Compound, Space group, System, Theory, Remark, Result, lab value
Zr4AuSnC2, P-6m2, "neutral C vacancy, 32-atom cell", r2SCAN meta-GGA, -, mean outward NN displacement Δr around the defect 0.076 angstrom; max. displacement of host atoms 0.097 angstrom, -
monolayer PtSe2 on Ca2N, -, -, r2SCAN+rVV10 with HSE06 band edges, "the sheet didn't stay whole; this method failed a lab check: a barrier's change between two contacts, against spectra", φBn 0.83 eV; φBp 0.911 eV, -
CsRb2KBr4, P2/m, -, r2SCAN+rVV10, -, heat of formation -1.98 eV/atom, -
monoclinic Cs3Pm2DySe6, C2/m, -, HSE06 hybrid DFT, 4f levels left out, calculated band-gap energy 2.56 eV, -
orthorhombic zirconium diphosphide (ZrP2), Pnma, -, r2SCAN + SOC, "The undoped crystal's own electrons and holes change the coefficient by 10 μV/K or more up to 10²¹ per cm³ at 300 K, up to 10²¹ at 600 K and up to 10²¹ at 900 K, and the second set's often at heavier doping and lower temperature too. Those values, of which some even have their sign reversed, hang on the overlap, and on giving electrons and holes the same relaxation time. r2SCAN can close a real gap. HSE06 gives these bands no gap", Seebeck tensor component Scc at 900 K without doping -26 μV K⁻¹, -
GaF3, R-3c, Ge on Ga's site, HSE06 hybrid DFT, -, (−1/+1) transition level above the valence band 6.41 eV; (−1/+1) transition level below the conduction band 1.34 eV, -
orthorhombic ordered Cd0.25Hg0.75Te, Pmm2, -, PET-OMat-S (machine-learned potential), -, volume per atom 36.9 A^3/atom, -
ullmannite nickel antimony sulfide, -, -, r2SCAN meta-GGA, -, heat of formation -0.36 eV/atom, -
tetragonal Fe2RhAu, I4/mmm, -, r2SCAN meta-GGA, -, DOS at the Fermi level (SOC included) 0.60 per eV per atom, -
FeCoGaGe, F-43m, -, r2SCAN meta-GGA, -, 450 nm reflectance 43 %; 550 nm reflectance 51 %; 633 nm reflectance 57 %; 650 nm reflectance 57 %, -
Li2CuO2, Immm, -, r2SCAN meta-GGA, -, E above hull 0.0 meV atom⁻¹; energy of cohesion 4.10 eV/atom; calculated density 3.75 g cm⁻³, "density = 3.68 g/cm³ (single crystal, X-ray diffraction)"
CdZn2O3, Cc, -, r2SCAN meta-GGA, -, "largest thickness-shear coupling k² 16.1 %; largest thin-film piezoelectric coefficient e31,f 1.14 C/m²; maximum energy harvesting figure of merit 12.9 GPa", -
trigonal ordered WS1.5Te0.5, P3m1, uniaxially strained by +2% along [11-20], r2SCAN+D3(BJ), -, strain averaged over the two transverse directions -0.367 %, -
monoclinic K2Tl3Cl5, C2/m, -, r2SCAN+rVV10, -, K 3p orbital occupancy per atom 6.0; K 3p-band center vs. VBM (occupied states) -12.00 eV; Tl 6s orbital occupancy per atom 1.9; Tl 6s-band center vs. VBM (occupied states) -3.35 eV; Tl 6p orbital occupancy per atom 0.8; Cl 3p orbital occupancy per atom 5.6, -
W(110) on top of YOF(0001) (rhombohedral oxyfluoride structure), -, -, r2SCAN+rVV10, -, interfacial spacing d 2.25 angstrom, -
Hf2TiS6, C2/m, interstitial Hf, DD-RSH-CAM, further charges may be stable, (+3/+4) transition level above the valence band 1.44 eV; (+3/+4) transition level below the conduction band 0.08 eV; (+2/+3) triple donor level above the valence band 1.47 eV; (+2/+3) triple donor level below the conduction band 0.04 eV; (+1/+2) double donor level above the valence band 1.50 eV; (+1/+2) double donor level below the conduction band 0.02 eV, -